DFT results

r²SCAN+rVV10 shifted to the HSE06 gap predicts that AgO4Te (No. 10) has a refractive index at long wavelengths of 2.40, an electronic permittivity of 5.74, a birefringence at long wavelengths of 0.680, a birefringence at 589 nm of 0.816 and an onset of direct absorption at 1 per μm of 1.92 eV. r²SCAN predicts that GeRh3Y4 (No. 25) has a unscreened plasma energy of free electrons of 2.28 eV, a least unscreened plasma energy over polarisations of 1.46 eV, a lowest plasmon of 13.40 eV, a plasmonic quality −ε1/ε2 at 633 nm of 0.12, a sunlight absorbed by an opaque piece of 41 % and a daylight through a 10 nm film of 23 %. GAM predicts that La2NNi2O3 (No. 69) has a density of states within about 0.4 eV of the Fermi level of 0.542 states/eV per atom, a spin polarisation near the Fermi level of -34.93 % and a largest spin moment on one atom of 0.419 μB. r²SCAN and r²SCAN+rVV10 gives Cs2Zn3S4 (Ibam) an electronic permittivity of 4.40, an ionic permittivity of 4.23, a refractive index of 2.10, a birefringence of 0.137, a reflectance below the gap of 0.126 and an electronic polarisability of 28.6 Å³ per formula unit. r²SCAN gives ordered Pd3In1.5Ga0.5 (No. 11) a plasma frequency of 5.21 eV, a rms Fermi velocity of 6.78 ×10⁵ m/s, a resistivity times mean free path of 12.9 ×10⁻¹⁶ Ω m², a lowest plasma frequency of 4.56 eV, a highest plasma frequency of 5.96 eV and a resistivity times mean free path along best axis of 10.2 ×10⁻¹⁶ Ω m². r²SCAN predicts that K2Cd(SeO4)2·2H2O (No. 2) has a gap slope with pressure of 63.0 meV/GPa, a theoretical gap slope with log volume of -2.03 eV, a theoretical least direct gap slope with log volume of -2.55 eV and a hydrostatic bulk modulus of 32.2 GPa. r²SCAN gives InSn (Cmmm) a nearest neighbours (In–Sn) of 3.17 Å. HSE06 with spin–orbit coupling predicts that conduction-band electrons in yttrium sesquichloride (Y2Cl3) (No. 12) has a Seebeck coefficient at 600 K (doping 1e+18 per cm³) of -732 μV/K, a Seebeck coefficient at 600 K (doping 1e+19 per cm³) of -534 μV/K, a Seebeck coefficient at 600 K (doping 1e+20 per cm³) of -339 μV/K and a Seebeck coefficient at 600 K (doping 1e+21 per cm³) of -159 μV/K.